With r2SCAN+DMFT at 600 K with a fixed double counting, we obtain for tetragonal V4MoMn (space group P4/mmm, no. 123) a resistivity's change with a tenth of the assumed scattering rate of 87 %.